r2SCAN+SOC run on chalcopyrite ZnGeSb2, holes (remark: The undoped crystal's own electrons and holes change the coefficient by 10 μV/K or more up to 10¹⁸ per cm³ at 300 K, up to 10¹⁹ at 600 K and up to 10²⁰ at 900 K, and the second set's often at heavier doping and lower temperature too. Those values, of which some even have their sign reversed, hang on the gap, and on giving electrons and holes the same relaxation time. r2SCAN usually makes a gap too narrow. HSE06 gives these bands a gap of 0.47 eV) finished: maximum S²σ/τ at room temperature = 4.6 ×10¹⁰ W/(m K² s), maximum S²σ/τ at 600 K = 17 ×10¹⁰ W/(m K² s), maximum S²σ/τ at 900 K = 36 ×10¹⁰ W/(m K² s)